Calculated properties

1. Dy<sub>4</sub>SnTe<sub>3</sub> in R-3m, #166: r²SCAN+rVV10 volume 29.0 Å³ per atom
2. Pb<sub>2</sub>CdSnTe<sub>4</sub> in P4mm, #99: optB88-vdW volume 34.3 Å³ per atom
3. YN<sub>2</sub> in Fm-3m, #225: LDA volume 13.1 Å³ per atom
4. ErPt7 in Fm-3m: r²SCAN volume 16.1 Å³ per atom
5. Pd<sub>6</sub>Ag<sub>5</sub>As in Immm, #71: r²SCAN volume 16.0 Å³ per atom
6. In<sub>2</sub>AlBSb<sub>4</sub> in P-42m, #111: PBEsol volume 28.4 Å³ per atom
7. TiPbC<sub>2</sub> in P3m1, #156: r²SCAN+rVV10 volume 17.0 Å³ per atom
8. pyrochlore La<sub>2</sub>Ir<sub>2</sub>O<sub>7</sub>: PBEsol volume 12.9 Å³ per atom
9. Cs<sub>2</sub>HfCl<sub>4</sub>Br<sub>2</sub> in C2/m, #12, +1% biaxial strain parallel to (100): vdW-DF3-opt1 volume 31.0 Å³ per atom
10. Li<sub>2</sub>YCuI<sub>6</sub> in Pmn2<sub>1</sub>, #31: r²SCAN+rVV10 volume 35.1 Å³ per atom
11. La<sub>2</sub>ScMg in P4/mmm, #123: r²SCAN volume 31.1 Å³ per atom
12. Mn4Fe4Ni in I4/mmm: MEAM (force field) volume 11.9 Å³ per atom
13. Ta<sub>5</sub>MoN<sub>6</sub> in P-6, #174: r²SCAN+SOC volume 11.3 Å³ per atom
14. TiNb<sub>3</sub>S<sub>6</sub>Se<sub>2</sub> in R-3m, #166: PET-OMAD-S (machine-learned potential) volume 19.1 Å³ per atom
15. La<sub>2</sub>NiPtBi<sub>2</sub> in P-4m2, #115: HISS+SOC volume 26.2 Å³ per atom
16. MgPd<sub>3</sub>In<sub>2</sub> in P-3m1, #164: r²SCAN volume 16.9 Å³ per atom
17. Na<sub>2</sub>BeSnCl<sub>6</sub> in R3, #146: r²SCAN+rVV10 volume 25.4 Å³ per atom
18. ScPt<sub>2</sub>Au in P4/mmm, #123: PBEsol volume 16.0 Å³ per atom
19. ScZnGaAl in Pmmm, #47: SevenNet-l3i5 (machine-learned potential) volume 17.0 Å³ per atom
20. K2TiTeO6 in P-31c: r²SCAN+rVV10 volume 14.5 Å³ per atom
21. K<sub>6</sub>MoP<sub>4</sub> in P6<sub>3</sub>mc, #186: r²SCAN+rVV10 volume 31.0 Å³ per atom
22. mercury amide chloride in Pmma, #51: r²SCAN+rVV10 volume 14.9 Å³ per atom
23. Ba<sub>2</sub>Ag(PO<sub>4</sub>)<sub>2</sub> in P2<sub>1</sub>/c, #14: r²SCAN volume 15.8 Å³ per atom
24. C12H24Ca2N6NiO24 in P-1: r²SCAN+U+rVV10 volume 9.4 Å³ per atom